Calculated properties

[WC] tetragonal PuIn (space group P4/mmm) (remark: other calculations of this phase find no net moment): magnetic moment = 5.65 μB/formula unit
[rev-vdW-DF2] tetragonal Tl2ReNCl4 (space group P4mm): magnetic moment = 0.00 μB/formula unit
[r2SCAN] MnFe3PtPd (space group Pmm2) (remark: another spin order may be lower): magnetic moment = 13.64 μB/formula unit
[r2SCAN+U] triclinic Fe3Ti5O12 (space group P1): magnetic moment = 10.0 μB/formula unit
[r2SCAN] FeSn (space group C2/m): magnetic moment = 2.45 μB/formula unit
[PBE+U] cubic Eu2LuTaO6 (space group Fm-3m) (remark: another spin order may be lower): magnetic moment = 14.0 μB/formula unit
[PBEsol] tetragonal PdPt4Ni3 (space group I4/mmm) (remark: another spin order may be lower): magnetic moment = 3.57 μB/formula unit
[HSE06] orthorhombic BaPdS2 (space group Cmcm): magnetic moment = 0.00 μB/formula unit
[HSE06+D3] tetragonal AgBe2GaTe4 (space group I-42m): magnetic moment = 0.00 μB/formula unit
[r2SCAN] orthorhombic MnCuZnGa (space group Pmmm): magnetic moment = 0.00 μB/formula unit
[PBE] hexagonal MgBeSi2C3 (space group P63/mmc): magnetic moment = 0.00 μB/formula unit
[r2SCAN] trigonal NiInC (space group P3): magnetic moment = 0.00 μB/formula unit
[r2SCAN] tetragonal PrIrGe (space group P4/nmm) (remark: 4f moments left out): magnetic moment = 0.00 μB/formula unit
[r2SCAN] orthorhombic KLi2Bi (space group Pmmn): magnetic moment = 0.00 μB/formula unit
[r2SCAN] tetragonal strontium hexafluorotitanate (space group P42/mcm): magnetic moment = 0.00 μB/formula unit
[r2SCAN] orthorhombic Zr4BN (space group Imma): magnetic moment = 0.00 μB/formula unit
[HSE03] trigonal lithium hexafluoromanganate(IV) (space group P-31m) (remark: another spin order may be lower): magnetic moment = 3.00 μB/formula unit
[r2SCAN] orthorhombic Fr2CsH3 (space group Cmcm): magnetic moment = 0.00 μB/formula unit
[r2SCAN] monoclinic Li5CrMn3Sb4 (space group Cm): magnetic moment = 0.00 μB/formula unit
[r2SCAN] tetragonal Ta2MnOs (space group P4/mmm): magnetic moment = 0.00 μB/formula unit
[r2SCAN] cubic TiCoSi (space group F-43m): magnetic moment = 1.00 μB/formula unit
[LDA (VWN)] C15 NbCo2: magnetic moment = 0.00 μB/formula unit
[HSE06] braggite (PdPt3S4): magnetic moment = 0.00 μB/formula unit
[vdW-DF-cx] Pb3O2(OH)2 (space group P-421c): magnetic moment = 0.00 μB/formula unit
[vdW-DF-cx] orthorhombic MoWRh2Co4 (space group Amm2) (remark: another spin order may be lower): magnetic moment = 1.21 μB/formula unit
[r2SCAN+SOC] L12 Ni3Fe (space group Pm-3m): magnetic moment = 5.25 μB/formula unit
[r2SCAN+rVV10] Nb3C2 (space group R-3m): magnetic moment = 0.00 μB/formula unit
[r2SCAN+rVV10] Na2BaCdP2 (space group Pmc21): magnetic moment = 0.00 μB/formula unit
[optB86b-vdW] CsCl-type HoRh (remark: 4f moments left out): magnetic moment = 0.00 μB/formula unit
[r2SCAN] hexagonal Sc5Pt9Si7 (space group P-6): magnetic moment = 0.00 μB/formula unit
[r2SCAN] orthorhombic V3GeN (space group Cmcm): magnetic moment = 0.00 μB/formula unit
[r2SCAN] rhombohedral RhPdPt2 (space group R-3m): magnetic moment = 2.3 μB/formula unit